{"formula": "Ba6AuN", "sg": "P-31m", "xc": "r2SCAN+rVV10", "net spin magnetisation including spin-orbit coupling [μB per formula unit]": 1.66}
{"formula": "Fr4Np3Si4O17", "sg": "C2/m", "xc": "r2SCAN+U", "net spin magnetisation including spin-orbit coupling [μB per formula unit]": 2.80}
{"formula": "Y5Pt2Ag", "sg": "I4/mcm", "xc": "r2SCAN", "net spin magnetisation including spin-orbit coupling [μB per formula unit]": 0.48}
{"formula": "La4SiBi2", "sg": "I-42d", "xc": "r2SCAN+rVV10", "net spin magnetisation including spin-orbit coupling [μB per formula unit]": 1.51}